Calculated properties

compound & space group & case & theory & remark & result \\
\hline
MgKPO4 & P21/c & - & r²SCAN & - & elastic modulus c44 32.3 GPa; elastic modulus c55 20.6 GPa; elastic modulus c66 21.8 GPa; elastic modulus c15 1.3 GPa; elastic modulus c25 3.6 GPa; elastic modulus c35 -1.2 GPa \\
a-Zr0.3333O0.6667 & - & Zr-site Li, mean over sites & HSE06 & this method failed its lab check; a learned potential made the glass & double acceptor level (-/2-) above E_v 2.19 eV; double acceptor level (-/2-) below E_c 3.02 eV; triple acceptor level (2-/3-) above E_v 1.20 eV; triple acceptor level (2-/3-) below E_c 4.01 eV; transition level (-/3-) above E_v 1.69 eV; transition level (-/3-) below E_c 3.52 eV \\
BaV(SO4)2 & R-3 & at 300 K & r²SCAN+U & - & frequency ω at which the normalized cumulative κ_L reaches 50% 54 1/cm; frequency ω at which the normalized cumulative κ_L reaches 90% 162 1/cm \\
FrKI2 (francium potassium iodide) & R-3m & (10-10) face, 9.0 Å film & HSE06 & - & average nearest-neighbor distance 3.526 Å; distance between the top and bottom atomic planes of the slab 8.777 Å; shortest interatomic contact 3.300 Å \\